Simulation summary

AgSi2BO6 (C2/c, #15)
functional: r²SCAN
E_form: -2.45 eV/atom

Rh4NiMn5 (P3m1)
functional: PET-OMat-S (machine-learned potential)
E_form: -0.02 eV/atom